DFT results

1. bradleyite (Na3MgCO7P), conduction electrons: r2SCAN with spin–orbit coupling Seebeck coefficient α for a doping density of 1e+18/cm³ at 600 K -519 μV/K, Seebeck coefficient α for a doping density of 1e+19/cm³ at 600 K -323 μV/K, Seebeck coefficient α for a doping density of 1e+20/cm³ at 600 K -143 μV/K
2. defect chalcopyrite Ga2HgTe4 (I-4, no. 82), hole transport: r2SCAN with spin–orbit coupling (remark: The undoped crystal's own electrons and holes change the coefficient by 10 μV/K or more up to 10¹⁸ per cm³ at 900 K, and the second set's often at heavier doping and lower temperature too. Those values hang on the gap, and on giving electrons and holes the same relaxation time. r2SCAN usually makes a gap too narrow. HSE06 gives these bands a gap of 1.25 eV) Seebeck coefficient α for a doping density of 1e+18/cm³ at 600 K 515 μV/K, Seebeck coefficient α for a doping density of 1e+19/cm³ at 600 K 327 μV/K, Seebeck coefficient α for a doping density of 1e+20/cm³ at 600 K 181 μV/K, Seebeck coefficient α for a doping density of 1e+21/cm³ at 600 K 73 μV/K
3. α-Na2S2 (P-62m), holes: r2SCAN with spin–orbit coupling (remark: The undoped crystal's own electrons and holes change the coefficient by 10 μV/K or more up to 10¹⁸ per cm³ at 900 K, and the second set's often at heavier doping and lower temperature too. Those values hang on the gap, and on giving electrons and holes the same relaxation time. r2SCAN usually makes a gap too narrow. HSE06 gives these bands a gap of 1.89 eV) Seebeck coefficient α for a doping density of 1e+18/cm³ at 600 K 694 μV/K, Seebeck coefficient α for a doping density of 1e+19/cm³ at 600 K 497 μV/K, Seebeck coefficient α for a doping density of 1e+20/cm³ at 600 K 304 μV/K, Seebeck coefficient α for a doping density of 1e+21/cm³ at 600 K 136 μV/K
4. CdCu2GeSeS3 (Cm, no. 8), hole transport: HSE06 with spin–orbit coupling Seebeck coefficient α for a doping density of 1e+18/cm³ at 600 K 669 μV/K, Seebeck coefficient α for a doping density of 1e+19/cm³ at 600 K 471 μV/K, Seebeck coefficient α for a doping density of 1e+20/cm³ at 600 K 280 μV/K, Seebeck coefficient α for a doping density of 1e+21/cm³ at 600 K 121 μV/K